{"compound": "Ag5 Ca2 Mg1", "space_group": "I4/mmm, #139", "method": "r²SCAN", "electric field gradient Vzz at Ca [×10²¹ V/m²]": -0.59, "electric field gradient asymmetry η at the calcium nucleus": 0.00, "magnitude of the Ca quadrupole coupling constant [MHz]": 0.579, "highest ν_NQR(Ca) [MHz]": 0.124, "electric field gradient Vzz at Mg [×10²¹ V/m²]": 0.19, "electric field gradient asymmetry η at the magnesium nucleus": 0.00}
{"compound": "Li3AmS3", "space_group": "R-3", "method": "r²SCAN", "electric field gradient Vzz at Li [×10²¹ V/m²]": -0.04, "electric field gradient Vzz at S [×10²¹ V/m²]": -1.91, "electric field gradient asymmetry η at the sulfur nucleus": 0.40, "magnitude of the S quadrupole coupling constant [MHz]": 3.20, "highest ν_NQR(S) [MHz]": 1.64}
{"compound": "K3 O9 Sc1 U2", "space_group": "P3̄m1, #164", "method": "r²SCAN", "electric field gradient Vzz at Sc [×10²¹ V/m²]": 0.131, "electric field gradient asymmetry η at the scandium nucleus": 0.00, "magnitude of the Sc quadrupole coupling constant [MHz]": 0.699, "highest ν_NQR(Sc) [MHz]": 0.150, "electric field gradient Vzz at U [×10²¹ V/m²]": 2.11, "electric field gradient asymmetry η at the uranium nucleus": 0.00}
{"compound": "C₉H₁₈Cl₂N₆OS", "space_group": "P1̄, #2", "method": "r2SCAN+rVV10", "electric field gradient Vzz at O [×10²¹ V/m²]": -14.2, "electric field gradient asymmetry η at the oxygen nucleus": 0.71, "magnitude of the O quadrupole coupling constant [MHz]": 8.82, "highest ν_NQR(O) [MHz]": 2.45, "electric field gradient Vzz at S [×10²¹ V/m²]": 20.0, "electric field gradient asymmetry η at the sulfur nucleus": 0.98}